Simulation summary

[r²SCAN] MoN2 (space group P63/mmc): phonon free energy Fph(50 K) = 102 meV/atom, phonon free energy Fph(100 K) = 101 meV/atom, phonon free energy Fph(200 K) = 98 meV/atom, phonon free energy Fph(298 K) = 90 meV/atom, phonon free energy Fph(600 K) = 37 meV/atom, phonon free energy Fph(1000 K) = -85 meV/atom
[r²SCAN] Ba2In3Ge (space group Cm) (remark: metallic, and in good metals electrons carry most of the heat): Pugh ratio (K/G) = 1.74, longitudinal wave velocity = 3.17 km s⁻¹, transverse sound velocity = 1.81 km s⁻¹, Debye-averaged speed of sound = 2.01 km s⁻¹, Debye temperature = 189 K, κ_min = 0.38 W m⁻¹ K⁻¹
[r²SCAN] LaYCo4B4 (space group P4/mmm): average volume per atom = 12.5 Å^3/atom
[r2SCAN with spin–orbit coupling] α-B (space group R-3m), holes: maximum S²σ/τ at 300 K = 4.3 ×10¹⁰ W/(m K² s), maximum S²σ/τ at 600 K = 14 ×10¹⁰ W/(m K² s), maximum S²σ/τ at 900 K = 28 ×10¹⁰ W/(m K² s)